Formula & Space group & Functional & Calculated band gap [eV] & lab value \\
\hline
PbS & Pnma, No. 62 & HSE06+D3 & 1.70 & PbS (phase not stated): band gap = 0.41 eV (direct, bulk) \\